Bi$_6$IrO$_{12}$ in R-3, temperature: 300, mass of: Ir, mass: 58.9 by Boltzmann equation in r²SCAN, with Ir's mass set to 58.9 (remark: without scattering by spins) => κ$_L$ along b at room temperature (r2SCAN, phonon BTE, modified mass for one element) 1.71 W m⁻¹ K⁻¹, lattice thermal conductivity along the c axis at room temperature (BTE, r2SCAN, one element's mass modified) 2.36 W m⁻¹ K⁻¹